Simulation summary

Pb6S5 (C2/m) | r2SCAN+rVV10 | elastic tensor component C44: 40.0 GPa | elastic tensor component C55: 41.0 GPa | elastic tensor component C66: 18.7 GPa | elastic tensor component C15: -24.1 GPa | elastic tensor component C25: 23.1 GPa | elastic tensor component C35: -0.4 GPa
YNiSi (Pnma, No. 62) | r2SCAN meta-GGA | elastic tensor component C44: 91.5 GPa | elastic tensor component C55: 71.4 GPa | elastic tensor component C66: 64.6 GPa
Ba₈Rh₃S (R3̄m, No. 166) | r2SCAN+rVV10 | elastic tensor component C11: 34.3 GPa | elastic tensor component C12: 12.7 GPa | elastic tensor component C13: 7.2 GPa | elastic tensor component C33: 13.3 GPa | elastic tensor component C44: 4.1 GPa | elastic tensor component C14: 1.4 GPa
SrTeO3 (P21/c) | r2SCAN meta-GGA | elastic tensor component C11: 81.0 GPa | elastic tensor component C12: 26.0 GPa | elastic tensor component C13: 15.1 GPa | elastic tensor component C22: 127 GPa | elastic tensor component C23: 22.0 GPa | elastic tensor component C33: 109 GPa
C₁₁H₁₂ClFN₂O₂ (P1̄, No. 2) | r2SCAN+rVV10 | elastic tensor component C44: 5.3 GPa | elastic tensor component C55: 10.2 GPa | elastic tensor component C66: 6.6 GPa | elastic tensor component C14: -0.3 GPa | elastic tensor component C15: -1.1 GPa | elastic tensor component C16: 1.4 GPa
C₁₄H₁₅Cl₂NS (P1̄, No. 2) | r2SCAN+rVV10 | elastic tensor component C24: -3.7 GPa | elastic tensor component C25: 1.2 GPa | elastic tensor component C26: -2.0 GPa | elastic tensor component C34: -0.5 GPa | elastic tensor component C35: 2.3 GPa | elastic tensor component C36: -0.8 GPa
Mg₆Pd₅As (Immm, No. 71) | r2SCAN meta-GGA | elastic tensor component C44: 54.4 GPa | elastic tensor component C55: 22.9 GPa | elastic tensor component C66: 61.2 GPa
La₂Ni₃Si (Fmmm, No. 69) | r2SCAN meta-GGA | elastic tensor component C11: 144 GPa | elastic tensor component C12: 61.9 GPa | elastic tensor component C13: 92.3 GPa | elastic tensor component C22: 126 GPa | elastic tensor component C23: 63.9 GPa | elastic tensor component C33: 139 GPa
LaMgNiAl (Cmc2₁, No. 36) | r2SCAN meta-GGA | elastic tensor component C11: 121 GPa | elastic tensor component C12: 44.9 GPa | elastic tensor component C13: 53.5 GPa | elastic tensor component C22: 106 GPa | elastic tensor component C23: 44.0 GPa | elastic tensor component C33: 100 GPa
T-YTaO₄ | r2SCAN meta-GGA (remark: elastically unstable) | elastic tensor component C11: 259 GPa | elastic tensor component C12: 139 GPa | elastic tensor component C13: 68.3 GPa | elastic tensor component C33: 221 GPa | elastic tensor component C44: 32.4 GPa | elastic tensor component C66: -20.7 GPa
Mn₂GaS₄ (Fd3̄m, No. 227) | r2SCAN meta-GGA | elastic tensor component C11: 111 GPa | elastic tensor component C12: 70.8 GPa | elastic tensor component C44: 46.1 GPa
C₁₂H₈AgN₂O₄ (P2₁/c, No. 14) | r2SCAN+rVV10 | elastic tensor component C44: 14.6 GPa | elastic tensor component C55: 11.3 GPa | elastic tensor component C66: 10.6 GPa | elastic tensor component C15: 0.8 GPa | elastic tensor component C25: -5.0 GPa | elastic tensor component C35: -1.5 GPa